Formula & Space group & Case & Theory & Remark & Result \\
\hline
K2Cu(SO4)2·6H2O & P21/c & - & r2SCAN meta-GGA & - & bulk modulus B 27 GPa \\
intermetallic Ba$_2$Pd$_6$InSn & C2/m & - & r2SCAN meta-GGA & - & N(E$_F$) with SOC 0.35 per eV per atom \\
barium bismuth fluoride (BaBiF$_6$) & R$\bar{3}$m & - & r2SCAN meta-GGA & - & net spin moment 0.00 μB per atom \\
cubic SnNi4MnMgGe & F-43m, no. 216 & - & r2SCAN meta-GGA & - & maximum atomic magnetic moment μ$_{max}$ 3.68 Bohr magnetons; μ$_{0M}$ 0.49 T; magnitude of the spin polarization at the Fermi level 20 %; energy of the lowest non-ferromagnetic order relative to the ferromagnetic state 19 meV per magnetic atom \\
Cs4CuSb2Br12 & C2/m & - & r²SCAN+U+rVV10 & - & N(E$_F$) with SOC 0.15 per eV per atom \\
Ba$_3$(O$_2$)$_7$ & C2/m & - & r²SCAN+rVV10 & - & maximum atomic magnetic moment μ$_{max}$ 0.56 Bohr magnetons; μ$_{0M}$ 0.00 T; energy of the lowest non-ferromagnetic order relative to the ferromagnetic state -16 meV per magnetic atom \\
amorphous Si2N2O & - & Si on N's site & HSE06 hybrid DFT & this method missed its lab check in oxides; a learned potential made the glass; only 3 of 6 sites gave a value; often inside a band & σ[ε$_{vert}$(+1→+2) − E$_{VBM}$] over sites 0.27 eV \\
strontium indium nitride (Sr$_2$InN) & Cmcm & - & r²SCAN+rVV10 & - & DOS(E$_F$) 0.37 per eV per atom \\
UBi$_3$Rb$_3$Te$_8$ & R-3m & - & r²SCAN+rVV10 & - & E above hull 27 meV per atom; cohesive energy 3.17 eV/atom; ρ 5.88 g/cm^3; formation enthalpy with spin-orbit coupling -0.711 eV/atom \\
CaSiO$_3$-walstromite & - & Sc substituting for Ca (Sc$_{Ca}$) (site 1 of 3), substitution level 1/6 & r2SCAN meta-GGA & - & theoretical largest gap near E$_F$ 5.564 eV; theoretical ε(lowest unoccupied) − ε(highest occupied) 0.000 eV \\
melt-quenched amorphous Si$_{36.36}$N$_{18.18}$O$_{45.45}$ (at.%) & - & Ir substituting for Si (Ir$_{Si}$) & HSE06 hybrid DFT & this method missed its lab check in oxides; a learned potential made the glass; HSE06 spreads holes too much in silica; often inside a band & σ[ε$_{vert}$(0→+1) − E$_{VBM}$] over sites 0.49 eV; σ[ε$_{vert}$(-1→-2) − E$_{VBM}$] over sites 0.67 eV \\
La$_2$Sn$_3$SiSb$_2$ & Fmmm & - & DFT (PBEsol) & - & ΔE$_f$ -0.55 eV/atom \\